DFT results

CaSn2Bi2 (R-3m)
functional: r²SCAN+rVV10
ε″ (interband, 0.5 eV): 19
ε″ (interband, 0.75 eV): 24
ε″ (interband, 1 eV): 23
ε″ (interband, 1.25 eV): 25
ε″ (interband, 1.5 eV): 27
ε″ (interband, 2 eV): 39

Y3Ir7Ga2 (R-3m)
functional: r2SCAN
ε″ (interband, 0.5 eV): 81
ε″ (interband, 0.75 eV): 58
ε″ (interband, 1 eV): 45
ε″ (interband, 1.25 eV): 44
ε″ (interband, 1.5 eV): 47
ε″ (interband, 2 eV): 26

NiAuAl (I4mm)
functional: r2SCAN
ε″ (interband, 0.5 eV): 30
ε″ (interband, 0.75 eV): 21
ε″ (interband, 1 eV): 13
ε″ (interband, 1.25 eV): 17
ε″ (interband, 1.5 eV): 22
ε″ (interband, 2 eV): 11

ZrMo2Al4 (I4/mmm)
functional: r2SCAN
ε″ (interband, 3 eV): 11
ε″ (interband, 5 eV): 11

Cr2ZrSbO8 (Cmmm)
functional: r²SCAN+U
ε″ (interband, 0.5 eV): 3.8
ε″ (interband, 0.75 eV): 4.5
ε″ (interband, 1 eV): 1.4
ε″ (interband, 1.25 eV): 1.1
ε″ (interband, 1.5 eV): 0.89
ε″ (interband, 2 eV): 0.36

Ce6Mg23Sn (Fm-3m)
functional: r2SCAN
ε″ (interband, 3 eV): 12
ε″ (interband, 5 eV): 2.9

Zr3Pd2In (P4/mmm)
functional: r2SCAN
ε″ (interband, 0.5 eV): 96
ε″ (interband, 0.75 eV): 58
ε″ (interband, 1 eV): 44
ε″ (interband, 1.25 eV): 26
ε″ (interband, 1.5 eV): 18
ε″ (interband, 2 eV): 15

TaNb2Sb (P42/mmc)
functional: r2SCAN
ε″ (interband, 0.5 eV): 87
ε″ (interband, 0.75 eV): 55
ε″ (interband, 1 eV): 40
ε″ (interband, 1.25 eV): 35
ε″ (interband, 1.5 eV): 37
ε″ (interband, 2 eV): 26

Sr2NiAgSn4 (Amm2)
functional: r2SCAN
ε″ (interband, 0.5 eV): 53
ε″ (interband, 0.75 eV): 26
ε″ (interband, 1 eV): 17
ε″ (interband, 1.25 eV): 15
ε″ (interband, 1.5 eV): 15
ε″ (interband, 2 eV): 13

LaMg16Al12 (I-43m)
functional: r2SCAN
ε″ (interband, 3 eV): 9.6
ε″ (interband, 5 eV): 1.9

Pt3SnBi2 (Cmcm)
functional: r2SCAN
ε″ (interband, 3 eV): 9.9
ε″ (interband, 5 eV): 7.3

Y2NiAg (P4/mmm)
functional: r2SCAN
ε″ (interband, 3 eV): 6.3
ε″ (interband, 5 eV): 7.7

Ti3MnCo4 (R-3m)
functional: r2SCAN
ε″ (interband, 0.5 eV): 64
ε″ (interband, 0.75 eV): 32
ε″ (interband, 1 eV): 17
ε″ (interband, 1.25 eV): 12
ε″ (interband, 1.5 eV): 15
ε″ (interband, 2 eV): 23

Sc3Pt4Al7 (C2/m)
functional: r2SCAN
ε″ (interband, 0.5 eV): 88
ε″ (interband, 0.75 eV): 53
ε″ (interband, 1 eV): 43
ε″ (interband, 1.25 eV): 34
ε″ (interband, 1.5 eV): 27
ε″ (interband, 2 eV): 18

Mg8Pd2Bi (C2/m)
functional: r2SCAN
ε″ (interband, 0.5 eV): 86
ε″ (interband, 0.75 eV): 53
ε″ (interband, 1 eV): 43
ε″ (interband, 1.25 eV): 34
ε″ (interband, 1.5 eV): 28
ε″ (interband, 2 eV): 20

PdAu6Al (Amm2)
functional: r2SCAN
ε″ (interband, 0.5 eV): 155
ε″ (interband, 0.75 eV): 58
ε″ (interband, 1 eV): 35
ε″ (interband, 1.25 eV): 22
ε″ (interband, 1.5 eV): 15
ε″ (interband, 2 eV): 9.4